Calculated properties

Crystal  Space group  System  Theory  Result
BiGa2O5  No. 62  -  PET-MAD, harmonic, on a structure that the potential relaxed and DFT didn't  MLIP ratio of the top to the bottom of the first phonon gap (1 if gapless) 1.03; ZPE (MLIP) 64.2 meV per atom; vibrational contribution to the entropy at T = 298 K (ML potential) 162.4 J/(mol K)
TaNi2B2  I4/mmm  -  PBEsol+DMFT  γ 8.675 mJ/(mol K²)
Sc2Zr4Sn3C3  No. 15  -  DFT-r2SCAN  hull distance 13 meV per atom; E_coh 6.15 eV/atom; density of states at the Fermi level 0.33 per eV per atom; γ_band 9.4 mJ/(mol K²); D_calc 6.47 g/cm³; formation enthalpy with spin-orbit coupling -0.866 eV/atom
Mg2NiAl  No. 194  +1.5% strain along the [1-100] axis, no transverse cell relaxation  PBEsol+DMFT  γ 3.540 mJ/(mol K²)
Cu2GaAlTe4  No. 82  -  r²SCAN+rVV10  S_vib(50 K) 47.2 J/(mol K); S_vib(100 K) 122.4 J/(mol K); S_vib(200 K) 233.6 J/(mol K); S_vib(298 K) 307.2 J/(mol K); S_vib(600 K) 442.4 J/(mol K); S_vib(1000 K) 544.0 J/(mol K)
NiCo4S8  No. 216  -  DFT-r2SCAN  molar heat capacity at constant volume at 50 K 40 J/(mol K); molar heat capacity at constant volume at 100 K 134 J/(mol K); molar heat capacity at constant volume at 200 K 246 J/(mol K); molar heat capacity at constant volume at 298 K 285 J/(mol K); molar heat capacity at constant volume at 600 K 313 J/(mol K); molar heat capacity at constant volume at 1000 K 320 J/(mol K)
TaRh2Al  No. 123  -  PET-OMAD-S (machine-learned potential)  minimum optical phonon frequency ω_min at the Γ point (imaginary modes negative) 126.2 cm-1; average linear thermal expansion coefficient at room temperature 7.931 ppm/°C; Grüneisen γ(300 K) 1.900; heat capacity at room temperature under constant pressure 93.52 J/(mol K); entropy (298.15 K) 123.80 J/(mol K)
Ta2RuPd  P4/mmm  -  DFT-r2SCAN  hull distance 130 meV per atom; E_coh 6.86 eV/atom; density of states at the Fermi level 0.70 per eV per atom; γ_band 6.60 mJ/(mol K²); D_calc 14.77 g/cm³; formation enthalpy with spin-orbit coupling -0.283 eV/atom
Nb2PtAu2  No. 71  -  DFT-r2SCAN  hull distance 38 meV per atom; E_coh 5.42 eV/atom; density of states at the Fermi level 0.70 per eV per atom; γ_band 8.20 mJ/(mol K²); D_calc 15.25 g/cm³; formation enthalpy with spin-orbit coupling -0.366 eV/atom
Sr5Mg4Zn  No. 123  -  DFT-r2SCAN  hull distance 42 meV per atom; E_coh 1.79 eV/atom; density of states at the Fermi level 0.82 per eV per atom; γ_band 19.3 mJ/(mol K²); D_calc 2.83 g/cm³
Y3Sb2S  No. 164  -  r²SCAN+rVV10  hull distance 39 meV per atom; E_coh 5.28 eV/atom; density of states at the Fermi level 0.27 per eV per atom; γ_band 3.78 mJ/(mol K²); D_calc 5.66 g/cm³; formation enthalpy with spin-orbit coupling -1.668 eV/atom
Ag2GaAl3  P63/mmc  -  DFT-r2SCAN  hull distance 47 meV per atom; E_coh 3.21 eV/atom; density of states at the Fermi level 0.26 per eV per atom; γ_band 3.72 mJ/(mol K²); D_calc 6.15 g/cm³
Fe7Pt  No. 229  -  DFT-r2SCAN  molar heat capacity at constant volume at 50 K 29.6 J/(mol K); molar heat capacity at constant volume at 100 K 101.6 J/(mol K); molar heat capacity at constant volume at 200 K 164.8 J/(mol K); molar heat capacity at constant volume at 298 K 182.4 J/(mol K); molar heat capacity at constant volume at 600 K 195.2 J/(mol K); molar heat capacity at constant volume at 1000 K 197.6 J/(mol K)
Zr2InSb2  P4/mbm  -  DFT-r2SCAN  hull distance 105 meV per atom; E_coh 4.33 eV/atom; density of states at the Fermi level 0.51 per eV per atom; γ_band 6.00 mJ/(mol K²); D_calc 7.49 g/cm³; formation enthalpy with spin-orbit coupling -0.560 eV/atom
La3UZr2N6  C2/m  -  DFT-r2SCAN  hull distance 0.0 meV per atom; E_coh 6.51 eV/atom; density of states at the Fermi level 0.31 per eV per atom; γ_band 8.9 mJ/(mol K²); D_calc 8.46 g/cm³; formation enthalpy with spin-orbit coupling -1.743 eV/atom
MgBeS2  No. 122  -  DFT-r2SCAN  molar heat capacity at constant volume at 50 K 10.0 J/(mol K); molar heat capacity at constant volume at 100 K 32.4 J/(mol K); molar heat capacity at constant volume at 200 K 65.6 J/(mol K); molar heat capacity at constant volume at 298 K 80.8 J/(mol K); molar heat capacity at constant volume at 600 K 94.4 J/(mol K); molar heat capacity at constant volume at 1000 K 97.6 J/(mol K)
Mn2FeWO6  No. 1  -  r²SCAN+U  molar heat capacity at constant volume at 50 K 33 J/(mol K); molar heat capacity at constant volume at 100 K 88 J/(mol K); molar heat capacity at constant volume at 200 K 161 J/(mol K); molar heat capacity at constant volume at 298 K 197 J/(mol K); molar heat capacity at constant volume at 600 K 233 J/(mol K); molar heat capacity at constant volume at 1000 K 243 J/(mol K)
TaRh5  No. 65  (010) in-plane biaxial strain of -0.5%  PBEsol+DMFT  γ 12.432 mJ/(mol K²)
BaIrGa6  P4/mmm  -  DFT-r2SCAN  hull distance 26 meV per atom; E_coh 3.75 eV/atom; density of states at the Fermi level 0.35 per eV per atom; γ_band 6.64 mJ/(mol K²); D_calc 7.77 g/cm³; formation enthalpy with spin-orbit coupling -0.475 eV/atom
LaMgAgGa  No. 216  -  DFT-r2SCAN  hull distance 64 meV per atom; E_coh 3.25 eV/atom; density of states at the Fermi level 0.41 per eV per atom; γ_band 3.84 mJ/(mol K²); D_calc 6.15 g/cm³
MnSn(PO4)2  No. 11  -  r²SCAN+U  molar heat capacity at constant volume at 50 K 28 J/(mol K); molar heat capacity at constant volume at 100 K 80 J/(mol K); molar heat capacity at constant volume at 200 K 152 J/(mol K); molar heat capacity at constant volume at 298 K 197 J/(mol K); molar heat capacity at constant volume at 600 K 259 J/(mol K); molar heat capacity at constant volume at 1000 K 283 J/(mol K)
CoSn  -  slab cut parallel to the (10-10) plane, thickness: approx. 10 Å  PBEsol+DMFT  γ 6.236 mJ/(mol K²)
Al-doped Cu6Sn5 (Al on 1/10 Sn sites)  -  -  DFT-r2SCAN  volume change on formation from the elements -5.27 %; Δ_fH -0.0472 eV/atom; E(compound) − E(competing phases) 0.032 eV/atom
MgCd2ZnTe4  No. 82  -  r²SCAN+rVV10  molar heat capacity at constant volume at 50 K 92.8 J/(mol K); molar heat capacity at constant volume at 100 K 150.4 J/(mol K); molar heat capacity at constant volume at 200 K 184.0 J/(mol K); molar heat capacity at constant volume at 298 K 192.0 J/(mol K); molar heat capacity at constant volume at 600 K 197.6 J/(mol K); molar heat capacity at constant volume at 1000 K 199.2 J/(mol K)